Cu2SnTe3(101) on hexagonal C(0001)
functional: r2SCAN+rVV10
work of separation: 0.216 J/m²
shortest distance across: 3.56 Å
contact potential: 0.0881 eV

Y4Ga2O9 (P21/c), Cl_O, site 4e at 0.19 0.01 0.61
functional: r2SCAN with HSE06 band edges
transition level above valence band (+1/-1): 4.21 eV
transition level below conduction band (+1/-1): 1.12 eV

YSc2N3 (P-3m1)
functional: Boltzmann equation in the hybrid HSE06
share of the lattice thermal conductivity that is tunnelling between modes at 300 K by the Boltzmann equation in HSE06: 2.70 %
ratio of the best direction's lattice thermal conductivity to the worst's at 300 K by the Boltzmann equation in HSE06: 1.11
lattice thermal conductivity in its worst direction at 300 K by the Boltzmann equation in HSE06: 15.05 W/(m K)
mean width of the phonons, as a share of their frequency, at 300 K by the Boltzmann equation in HSE06: 1.68 %
mean lattice thermal conductivity at 300 K by the Boltzmann equation in HSE06: 16.19 W/(m K)
mean lattice thermal conductivity in HSE06 at 300 K in grains of 50 nm: 9 W/(m K)

amorphous Al2SiO5, interstitial Ag
functional: DFT-HSE06
remark: this method failed its lab check; a learned potential made the glass; HSE06 spreads holes too much in silica; the carrier often lies away from the defect
standard deviation over sites of the transition level above valence band (+2/+1): 0.31 eV

Cs3CrF6 (C2/m)
functional: r2SCAN+U
mean Bader basin volume (Cs): 35.0 Å³
mean Bader basin volume (Cr): 7.5 Å³
mean Bader basin volume (F): 16.0 Å³

NaTlFe2Cl8 (C2/m)
functional: r2SCAN+U+rVV10
energy above hull: 25 meV/atom
density: 3.03 g/cm³
formation energy with spin-orbit coupling: -1.215 eV/atom

chalcopyrite AgAlSe2 (I-42d), conduction-band electrons
functional: HSE06 + spin-orbit coupling
Seebeck coefficient at 300 K (doping 1e+18 per cm³): -267 μV/K
Seebeck coefficient at 300 K (doping 1e+19 per cm³): -102 μV/K
Seebeck coefficient at 300 K (doping 1e+20 per cm³): -26 μV/K

RuNi2Al2Ge (I4/mmm)
functional: SOGGA
remark: doubtful: the cell and its end members may not have kept one structure
energy of mixing from RuNi2Al3 and RuNi2Ge3 in the P4/mmm structure: -17.99 meV/atom

UFeB4 (Pbam)
functional: DFT-r2SCAN
electrons per atom (filled shells, B 2p): 2.4
band centre from the Fermi level (filled shells, B 2p): -4.60 eV

wurtzite InAs (P63mc)
functional: DFT (LDA)
lowest optical phonon at the zone centre (negative if imaginary): 39.70 cm⁻¹

BiHg4Se2Cl5 (P21/c)
functional: r2SCAN+rVV10
volume: 28.8 Å³ per atom

Y3Co6Ge5 (Pmmn)
functional: DFT-r2SCAN
electrons per atom (filled shells, Ge 4p): 3.1
band centre from the Fermi level (filled shells, Ge 4p): -3.34 eV

La3CeO6 (R-3)
functional: r2SCAN+U
field gradient Vzz (La): -15.0 ×10²¹ V/m²
field gradient's asymmetry (La): 0.40
quadrupole coupling size (La): 74.9 MHz
highest NQR line (La): 15.8 MHz

BeH2Br2 (C2/c)
functional: r2SCAN + spin-orbit coupling
valence spin splitting: 0.00 meV
valence spin splitting coefficient α: 0.00 eV Å
conduction spin splitting: 0.00 meV
conduction spin splitting coefficient α: 0.00 eV Å

Pt3AlB (R-3c)
functional: DFT-r2SCAN
unscreened plasma energy of free electrons: 5.09 eV
least unscreened plasma energy over polarisations: 4.83 eV
lowest plasmon: 16.52 eV
sunlight absorbed by an opaque piece: 49 %
daylight through a 10 nm film: 21 %
width of hyperbolic range: 0.00 eV

In3GaAs4 (Pmm2)
functional: DFT-r2SCAN
volume: 27.0 Å³ per atom

GaAs, Si_i migration, zinc-blende, charge state 0
functional: RPA+ on r2SCAN's orbitals
migration barrier (in all three dimensions): 0.84 eV

BaAg6Ga2 (P4/mmm)
functional: DFT-r2SCAN
mean Bader charge (Ba): 1.28 e
mean Bader charge (Ag): -0.18 e
mean Bader charge (Ga): -0.11 e

LaPdCuZn (R3m), -3.6% biaxial strain in the (11-20) plane
functional: PET-OMat-S (machine-learned potential)
remark: without LO-TO splitting
highest zone-center phonon frequency: 215 cm⁻¹

NiTiSiO5 (P-1)
functional: r2SCAN+U
net magnetic moment: 0.00 μB per atom

Fe2Ni (P-3m1), -3% biaxial strain in the (11-20) plane, other dimensions held
functional: PET-OMat-S (machine-learned potential)
energy relative to the unstrained cell: 25.15 meV/atom
mean in-plane stress, positive in tension: -11.22 GPa

LiMn6P4 (P-6m2)
functional: DFT-r2SCAN
net magnetic moment: 0.00 μB per atom

YMnRu (Imma)
functional: DFT-r2SCAN
net magnetic moment: 0.00 μB per atom

P6/mmm NbAu2(10-10) on Cmce LaOS(110)
functional: r2SCAN+rVV10
shortest distance across: 1.91 Å
interface dipole: 1.82 eV

TlAcSeS (R3m)
functional: r2SCAN+rVV10
energy above hull: 49 meV/atom
cohesive energy: 4.67 eV/atom
density: 6.97 g/cm³
formation energy with spin-orbit coupling: -1.641 eV/atom

CsSmSiS4 (P212121)
functional: DFT-HSE06
highest vibration at Γ, without the longitudinal shift, in HSE06: 571 cm⁻¹
scattering efficiency of the strongest Raman line above 50 cm⁻¹ in HSE06: 217.4 10⁻⁹ per cm and steradian
scattering efficiency of all the Raman lines above 50 cm⁻¹, longitudinal ones aside, in HSE06: 701.1 10⁻⁹ per cm and steradian
share of the strongest Raman line in the spectrum's area, in HSE06: 31 %
frequency of the strongest Raman line in HSE06: 405 cm⁻¹

C18H16N2O6 (P-1)
functional: r2SCAN+rVV10
energy above hull: 201 meV/atom
cohesive energy: 5.14 eV/atom
density: 1.53 g/cm³

La3Rh (Pnma)
functional: DFT-r2SCAN
nearest neighbours (La–Rh): 2.77 Å

α-SrSiO3 (C2/c), Tm_Sr, site 8f at 0.09 0.24 0.5, in the growth that favours it most
functional: r2SCAN with HSE06 band edges
remark: further charges may be stable
formation energy with Fermi level at valence band top (charge +1): -3.52 eV
formation energy with Fermi level at valence band top (charge -1): 8.52 eV

NbCo (P4/mmm)
functional: HSE12s
density of states within about 0.4 eV of the Fermi level: 0.889 states/eV per atom
highest zone-centre vibration of the computed cell: 283.4 cm⁻¹

Na3Sr3AsSb2 (P-62m)
functional: DFT-PBEsol
lowest optical phonon at the zone centre (negative if imaginary): 83.87 cm⁻¹

Sc5Sb2As (Pnma)
functional: DFT-r2SCAN
net spin moment (with spin-orbit coupling): 0.54 μB per formula unit